DFT results

* TlScHfSe₄ (Pnma): r2SCAN volume of the unit cell 714.8 Å³, number of formula units Z 4
* LiGaSnS₄ (I4̄): r2SCAN volume of the unit cell 328.3 Å³, number of atoms in the cell 14
* GaAl₂In₂Sb₅ (Cm): PBEsol volume of the unit cell (20 atoms) 623.1 Å³, volume per atom 31.16 Å³
* Na3Cr2TiSe6 (C2/m): r2SCAN volume of the unit cell (Z = 2) 505.4 Å³
* Y6Sb2Te3S (C2/m): r2SCAN+rVV10 volume of the unit cell 669.4 Å³, number of atoms in the cell 24
* InAlO3 (Pm-3m): r2SCAN volume of the unit cell (Z = 1) 49.26 Å³
* SrAsP₂ (Cm): r2SCAN volume of the unit cell 374.6 Å³, number of formula units Z 4
* Cu₂NiWS₅ (P3̄m1): r2SCAN+rVV10 volume of the unit cell 1155 Å³, number of formula units Z 8, volume per atom 16.04 Å³